First-principles data

Within r²SCAN, Na₂PdP (Cmcm, orthorhombic) is found to have a reflectivity (450 nm) of 25 %, a reflectivity (550 nm) of 26 %, a reflectivity (633 nm) of 35 % and a reflectivity (650 nm) of 36 %.
SrLa3Pd8 (R3m) was studied in r²SCAN, where its reflectivity (450 nm) equals 50 %, its reflectivity (550 nm) equals 50 %, its reflectivity (633 nm) equals 52 % and its reflectivity (650 nm) equals 51 %.
Pt₄AuZn₅ (P4/mmm, tetragonal) was studied in r²SCAN, where its reflectivity (450 nm) equals 48 %, its reflectivity (550 nm) equals 58 %, its reflectivity (633 nm) equals 64 % and its reflectivity (650 nm) equals 64 %.
Within r²SCAN, LaCoNiGe₂ (I4̄m2, tetragonal) is found to have a reflectivity (450 nm) of 40 %, a reflectivity (550 nm) of 41 %, a reflectivity (633 nm) of 44 % and a reflectivity (650 nm) of 45 %.
LaAg₂As₂ (I4/mmm, tetragonal) was studied in r²SCAN, where its reflectivity (450 nm) equals 51 %, its reflectivity (550 nm) equals 51 %, its reflectivity (633 nm) equals 48 % and its reflectivity (650 nm) equals 48 %.
Within r²SCAN, Hf₂MnPt (P4/mmm, tetragonal) is found to have a reflectivity (450 nm) of 53 %, a reflectivity (550 nm) of 53 %, a reflectivity (633 nm) of 51 % and a reflectivity (650 nm) of 50 %.
Y₂PtCu₃Ga₄ (P4̄m2, tetragonal) was studied in r²SCAN, where its reflectivity (450 nm) equals 46 %, its reflectivity (550 nm) equals 55 %, its reflectivity (633 nm) equals 68 % and its reflectivity (650 nm) equals 69 %.
Within r²SCAN, Fe3GaC (R-3m) is found to have a reflectivity (450 nm) of 42 %, a reflectivity (550 nm) of 42 %, a reflectivity (633 nm) of 43 % and a reflectivity (650 nm) of 43 %.
BaFeGa₃ (Pm3̄m, cubic) was studied in r²SCAN, where its reflectivity (450 nm) equals 59 %, its reflectivity (550 nm) equals 49 %, its reflectivity (633 nm) equals 57 % and its reflectivity (650 nm) equals 57 %.
ZrPt7Ge2 (I4/mmm) was studied in r²SCAN, where its reflectivity (450 nm) equals 57 %, its reflectivity (550 nm) equals 61 %, its reflectivity (633 nm) equals 57 % and its reflectivity (650 nm) equals 56 %.
Within r²SCAN, TiV2Mo6 (C2/m) is found to have a reflectivity (450 nm) of 57 %, a reflectivity (550 nm) of 61 %, a reflectivity (633 nm) of 61 % and a reflectivity (650 nm) of 62 %.
W₄Rh₅Cu (Pmmm, orthorhombic) was studied in r²SCAN, where its reflectivity (450 nm) equals 62 %, its reflectivity (550 nm) equals 62 %, its reflectivity (633 nm) equals 63 % and its reflectivity (650 nm) equals 63 %.
Within r²SCAN, L10 PdAu is found to have a reflectivity (450 nm) of 50 %, a reflectivity (550 nm) of 57 %, a reflectivity (633 nm) of 60 % and a reflectivity (650 nm) of 61 %.
Within r²SCAN, TiNiPtGa (I4̄m2, tetragonal) is found to have a reflectivity (450 nm) of 49 %, a reflectivity (550 nm) of 55 %, a reflectivity (633 nm) of 53 % and a reflectivity (650 nm) of 52 %.
Ca3Pd2Zn7 (R-3m) was studied in r²SCAN, where its reflectivity (450 nm) equals 61 %, its reflectivity (550 nm) equals 73 %, its reflectivity (633 nm) equals 77 % and its reflectivity (650 nm) equals 77 %.
Within r²SCAN, Mg₄AuIn (Pmmm, orthorhombic) is found to have a reflectivity (450 nm) of 73 %, a reflectivity (550 nm) of 67 %, a reflectivity (633 nm) of 62 % and a reflectivity (650 nm) of 62 %.